Simulation summary

Compound & Symmetry & Case & Method & Calculated Eg^dir (G0W0, no excitonic effects) [eV] \\
\hline
BF3 & P212121 & gap: G0W0 & G0W0@r²SCAN & 14.61 \\
Sc2S2O12Se & Pc, no. 7 & - & G0W0@r²SCAN & 7.85 \\